{"formula": "Sn₃SSeTe", "sg": "I4mm", "xc": "r2SCAN+SOC", "volume of the conventional unit cell [Å³]": 345.1, "number of formula units Z": 2, "volume per atom [Å³]": 28.76}
{"formula": "AlSb", "sg": "F-43m", "xc": "DFT-PBE", "unit cell volume (8 atoms) [Å³]": 242.0}